Computed values

Task: estimate the r2SCAN meta-GGA result for trigonal NaIrIO₆ (P312, no. 149).
Answer: distance to the next valence band of its spin 0.21 eV

Q: What does r2SCAN meta-GGA give for tetragonal AgIrF₆ (I4̄m2, no. 119)?
A: The distance to the next valence band of its spin is 0.33 eV.

Task: estimate the r2SCAN meta-GGA result for tetragonal SrEuCu₂S₂F₂ (P4mm, no. 99).
Answer: distance to the next valence band of its spin 0.00 eV and distance to the valence top of the other spin 1.55 eV

Q: What does r2SCAN meta-GGA give for trigonal cesium hexafluoroiridate(IV) (P3̄m1, no. 164)?
A: The distance to the next valence band of its spin is 0.00 eV.

Task: estimate the r2SCAN+rVV10 result for monoclinic Cs₂Li₂NpTe₄ (C2/m, no. 12).
Answer: distance to the next valence band of its spin 0.09 eV

Task: estimate the r2SCAN+rVV10 result for orthorhombic RbMnAlTe₃ (Cmcm, no. 63).
Answer: distance to the next valence band of its spin 0.69 eV

Q: What does r2SCAN+rVV10 give for monoclinic K₂NpS₃ (C2/m, no. 12)?
A: The distance to the next valence band of its spin is 0.00 eV.

Task: estimate the r2SCAN+U result for orthorhombic titanium sesquioxide (Immm, no. 71).
Answer: distance to the next valence band of its spin 0.00 eV

Task: estimate the r2SCAN meta-GGA result for orthorhombic Pb₂MgPuO₈ (Cmmm, no. 65).
Answer: distance to the next valence band of its spin 0.57 eV

Q: What does r2SCAN+U give for orthorhombic CuMg₁₄NiO₁₆ (Pmmm, no. 47)?
A: The distance to the next valence band of its spin is 0.30 eV.

Task: estimate the r2SCAN meta-GGA result for Tb3FeGaS7 (P63).
Answer: distance to the next valence band of its spin 0.80 eV

Task: estimate the r2SCAN meta-GGA result for trigonal Sr₂ZnCoO₂Se₂ (P3m1, no. 156).
Answer: distance to the next valence band of its spin 0.00 eV

Task: estimate the r2SCAN+U result for rhombohedral NiIn₂SnO₆ (R3, no. 146).
Answer: distance to the next valence band of its spin 0.00 eV